Calculated properties

1. molybdenum sulfide selenide [P$\bar{3}$m1]: HSE06 + SOC undoped Seebeck coefficient (a, 900 K) -57 μV/K, undoped Seebeck coefficient (c, 600 K) -848 μV/K, undoped Seebeck coefficient (c, 900 K) -674 μV/K
2. Ge$_{19}$S$_{22}$ [Amm2]: r2SCAN+D4 formation energy -0.3 eV per atom